DFT results

Calculations on NdMg2Rh (010) in Cmcm with PET-MAD, on structures that it relaxed and DFT didn't (remark: on (010), with the saddle 0.32 eV below the gas) yield an activation energy for dissociative chemisorption of N2(g) (ML potential energies and geometries) of 0.00 eV.
With PET-MAD, on structures that it relaxed and DFT didn't, we obtain for the (111) surface of Co23B6 in Fm-3m (remark: on (111), with the saddle 0.78 eV below the gas) an activation energy for dissociative chemisorption of N2(g) (ML potential energies and geometries) of 0.00 eV.
With PET-MAD, on structures that it relaxed and DFT didn't, we obtain for ScNbRh2As2 (101) in P21/m (remark: on (101), nearest to As and Nb) an activation energy for dissociative chemisorption of N2(g) (ML potential energies and geometries) of 1.30 eV, a N2 dissociation barrier from the adsorbed state, with energies and relaxed structures from a machine-learned interatomic potential of 2.24 eV, an energy of the N2 dissociation transition state, optimised and evaluated with a machine-learned interatomic potential of 1.30 eV and a MLIP energy of adjacent coadsorbed N2 fragments (MLIP-relaxed structures) of 0.13 eV.